Computed values

Calculations on RuMgBaP (P4/nmm, no. 129) with r2SCAN+rVV10 yield a real permittivity ε′ at 633 nm of -2.4 and an imaginary part of the dielectric constant at a wavelength of 633 nm of 11.